First-principles data

According to DFT-PBEsol, L21 Co₂FeAl has a volume of the conventional unit cell (16 atoms) of 178.1 Å³.

According to GFN1-xTB (tight binding), Co₄GeSi₃ (R3) has a volume of the conventional unit cell (hexagonal axes) of 278.5 Å³ and a number of atoms in the cell of 24.

According to DFT-r2SCAN, pyrite-type NiAs₂ (Pa-3) has a volume of the conventional unit cell of 190.1 Å³ and a number of formula units Z of 4.

According to DFT-r2SCAN, alpha-ZnP₂ has a volume of the conventional unit cell (Z = 8) of 471.4 Å³.

According to PET-OMat-S (machine-learned potential), 4H-Ge (P63/mmc) has a volume of the conventional unit cell (8 atoms) of 191.8 Å³.

According to r2SCAN+rVV10, C13H12ClCuN9S (Cmc21) has a volume of the conventional unit cell of 1493 Å³ and a number of atoms in the cell of 148.

According to r2SCAN+D3(BJ), Sb₂AsSe₂ (C2/m) has a volume of the conventional unit cell (Z = 4) of 528.5 Å³ and a volume per atom of 26.42 Å³.

According to DFT-r2SCAN, Ni2In-type CaF2 (P63/mmc) has a volume of the conventional unit cell of 72.06 Å³, a number of atoms in the cell of 6 and a volume per atom of 12.01 Å³.

At the DFT-r2SCAN level, Ag3AuSe2 (R32) shows a volume of the conventional unit cell (hexagonal axes, 18 atoms) of 401.4 Å³.

At the rev-vdW-DF2 level, SnPtTe₄ (P2/m) shows a volume of the conventional unit cell of 174.5 Å³, a number of atoms in the cell of 6 and a volume per atom of 29.09 Å³.

At the PET-MAD-S 1.6 (machine-learned potential) level, SnGe₇C₄ (P3m1) shows a volume of the conventional unit cell (12 atoms) of 190.5 Å³.

At the r2SCAN+D4 level, YbTe (Fm-3m) shows a volume of the conventional unit cell (8 atoms) of 243.7 Å³ and a volume per atom of 30.46 Å³.

According to optB86b-vdW, V2GeC (P63/mmc) has a volume of the conventional unit cell of 93.84 Å³, a number of formula units Z of 2 and a volume per atom of 11.73 Å³.

At the DFT-r2SCAN level, Zn₄Al (R-3m) shows a volume of the conventional unit cell (hexagonal axes) of 220.5 Å³ and a number of formula units Z of 3.

According to TPSS, Sc4As3Se (Pm-3m) has a volume of the conventional unit cell (Z = 1) of 163.4 Å³ and a volume per atom of 20.43 Å³.

According to BEEF-vdW, Ti2MnCoSb2 (R3m) has a volume of the conventional unit cell (hexagonal axes) of 324.1 Å³, a number of formula units Z of 3 and a volume per atom of 18.01 Å³.

At the MEAM (force field) level, Mn₂Fe₃ (C2/m) shows a volume of the conventional unit cell of 119.5 Å³ and a number of formula units Z of 2.

According to SOGGA11, Mo₂AlC (R-3m) has a volume of the conventional unit cell (hexagonal axes, Z = 3) of 163.4 Å³.

According to DFT-PBEsol, Ta₂WMo₅ (Fmmm) has a volume of the conventional unit cell of 507.8 Å³, a number of formula units Z of 4 and a volume per atom of 15.87 Å³.

According to r2SCAN+D3(BJ), C6H4ClN3 (P-1) has a volume of the conventional unit cell (Z = 2) of 291.4 Å³.

At the DFT-PBEsol level, CoCu₄Al₂ (R-3m) shows a volume of the conventional unit cell (hexagonal axes) of 253.3 Å³, a number of formula units Z of 3 and a volume per atom of 12.06 Å³.

According to BEEF-vdW, Ta₅Ge₃ (I4/mcm) has a volume of the conventional unit cell (Z = 4) of 538.2 Å³ and a volume per atom of 16.82 Å³.

At the r2SCAN+D3(BJ) level, Zr₂PbGeS₆Se₂ (Cm) shows a volume of the conventional unit cell of 567.5 Å³ and a number of formula units Z of 2.

According to DFT-r2SCAN, TaAl (Cmmm) has a volume of the conventional unit cell (12 atoms) of 199.1 Å³.